First-principles data

| Crystal | Symmetry | Functional | Result |
|---|---|---|---|
| Pb4SnSe4Te | R3m | MACE-MPA-0 (machine-learned potential) | unit-cell volume (hexagonal axes) 921.2 Å³; number of atoms in the cell 30 |
| CaPdCuGa | R3m | PBEsol | unit cell volume (hexagonal axes, Z = 3) 231.5 Å³; volume per atom 19.29 Å³ |